Simulation summary

monoclinic Gd2NaO6Os (space group P2_1/c, #14); r2SCAN; energy separation to the next valence band of the same spin: 0.00 eV
MgW4O12 (space group P1); r2SCAN+U; energy separation to the next valence band of the same spin: 0.16 eV
trigonal IMnO6Tl (space group P312, #149); r2SCAN; energy separation to the next valence band of the same spin: 0.27 eV